We ran AM05 on ordered Cs0.5Rb0.5Cd0.5Zn0.5F3 [F-43m] (remark: doubtful) and found that its hole mass (harmonic mean over directions) is 1.083 m_e.

When C4H3OsO4P [Cc] (with the lattice vectors of C4H3FeO4P) is calculated with DFT-PBEsol (remark: doubtful), the hole mass (harmonic mean over directions) is 4.805 m_e.

We ran r²SCAN+rVV10 on AlBN2 [Pmm2] (at 4 GPa) and found that its hole mass (harmonic mean over directions) is 1.211 m_e.

We ran DFT (LDA) on ordered Ba0.5Sr0.5CaZnTe3 [Amm2] and found that its hole mass (harmonic mean over directions) is 0.295 m_e.

When rhombohedral Al4C3 (+3.6% [1-100]/[11-20] shear strain) is calculated with DFT-PBEsol, the hole mass (harmonic mean over directions) is 0.691 m_e, the energy relative to the unstrained cell is 4.877 meV/atom and the shear stress is 3.777 GPa.

When Au3TaSe4 [P-43m] is calculated with DFT (LDA), the hole mass (harmonic mean over directions) is 0.383 m_e, the shear modulus (Hill average) is 18.23 GPa, the Young's modulus (Hill average) is 47.19 GPa, the elastic constant C11 is 73.83 GPa and the elastic constant C12 is 20.36 GPa.

We ran AK13 on C2H10BN [P2_1/c] (under 1.5 GPa pressure) (remark: doubtful) and found that its hole mass (harmonic mean over directions) is 4.037 m_e.

We ran vdW-DF-cx on Al2YLaO6 [Imm2] (under 9 GPa pressure) (remark: doubtful) and found that its hole mass (harmonic mean over directions) is 1.037 m_e.

When Ba4PTe2I [I4/mmm] is calculated with DFT-PBEsol, the hole mass (harmonic mean over directions) is 0.538 m_e, the shear modulus (Hill average) is 16.57 GPa, the Young's modulus (Hill average) is 42.09 GPa, the elastic constant C11 is 76.32 GPa and the elastic constant C12 is 8.91 GPa.

When LiBa2O6I [Fm-3m] is calculated with DFT-PBEsol (remark: doubtful), the hole mass (harmonic mean over directions) is 1.523 m_e.

We ran r²SCAN+D3(BJ) on CO [Pnma] (under 1 GPa pressure) (remark: doubtful) and found that its hole mass (harmonic mean over directions) is 4.031 m_e.

When Sc2Se3 [R-3c] is calculated with DFT-PBEsol, the hole mass (harmonic mean over directions) is 0.267 m_e.

We ran DFT-r2SCAN on vacancy-ordered double perovskite SnRb2Cl6 (remark: doubtful) and found that its hole mass (harmonic mean over directions) is 1.570 m_e.

When Au2AlGaGe2Se8 [C2] is calculated with TM (remark: doubtful), the hole mass (harmonic mean over directions) is 1.297 m_e.

When PtTiO4 [I4_1md] is calculated with HSEsol, the hole mass (harmonic mean over directions) is 1.423 m_e.

When CdBa2F6 [P-3m1] is calculated with WC (remark: doubtful), the hole mass (harmonic mean over directions) is 2.224 m_e.

We ran DFT-r2SCAN on Ag2Hg4B2Se3S5 [P1] and found that its hole mass (harmonic mean over directions) is 0.269 m_e, its highest zone-centre vibration of the computed cell is 643.2 cm⁻¹ and its energy of mixing from AgHg2BS4 and AgHg2BSe4 in the Pmn21 structure is -4.338 meV/atom.

When MgHgF4 [P4/mmm] is calculated with DFT-PBEsol (remark: doubtful), the hole mass (harmonic mean over directions) is 2.610 m_e.

When Rb4BeAsP [R3m] (on the lattice of Cs4BeAsP) is calculated with rSCAN, the hole mass (harmonic mean over directions) is 2.307 m_e.

We ran DFT-r2SCAN on ordered Al0.75Ga0.25Sb0.5As0.5 [Cmm2] and found that its hole mass (harmonic mean over directions) is 0.193 m_e, its shear modulus (Hill average) is 38.37 GPa, its Young's modulus (Hill average) is 95.91 GPa, its energy of mixing from Al3GaSb4 and Al3GaAs4 in the P-43m structure is 38.63 meV/atom, its Poisson's ratio (Hill average) is 0.250 and its Vickers hardness (empirical estimate) is 5.794 GPa.

When RbIrS2 [R-3m] is calculated with DFT-PBEsol, the hole mass (harmonic mean over directions) is 0.801 m_e.

When Sr2Se5S [P1] is calculated with mTASK, the hole mass (harmonic mean over directions) is 0.645 m_e.

We ran TPSS on Ti2Al2O7 [C2/c] (remark: doubtful) and found that its hole mass (harmonic mean over directions) is 2.782 m_e.

When Mg2SiO4 [I-42d] is calculated with DFT-r2SCAN (remark: doubtful), the hole mass (harmonic mean over directions) is 3.805 m_e.